We ran HSE on GaRhVTi (F-43m, no. 216) and found that its net moment per formula unit is 3.0 μB. We ran r²SCAN on KNaN2O4 (C2/m, no. 12) and found that its net moment per formula unit is 0.00 μB. We ran r²SCAN on BiPO4 (I41/a) and found that its net moment per formula unit is 0.00 μB. We ran PBEsol+U on TiCdPr2O6 (Fm-3m, no. 225) (remark: another spin order may be lower) and found that its net moment per formula unit is 3.98 μB. We ran r²SCAN on Mg4BaSi3 (P4/mmm, no. 123) and found that its net moment per formula unit is 0.00 μB. We ran r²SCAN on V4Mo4Cr (I4/mmm) and found that its net moment per formula unit is 0.02 μB. When Ag6TiLa (C2/m, no. 12) is calculated with r²SCAN, the net moment per formula unit is 0.00 μB. When PdK2Br4 (C2/m, no. 12) is calculated with r²SCAN+rVV10, the net moment per formula unit is 0.00 μB. When Al2ZnS4 (I-4, no. 82) is calculated with r²SCAN, the net moment per formula unit is 0.00 μB. We ran HSE on CdK2GeO4 (Pc, no. 7) and found that its net moment per formula unit is 0.00 μB. When GSO (Gd2SiO5) is calculated with r²SCAN (remark: the magnetic order is undecided), the net moment per formula unit is 0.00 μB. When Pt3CoKO8 (R-3m, no. 166) is calculated with r²SCAN, the net moment per formula unit is 0.00 μB.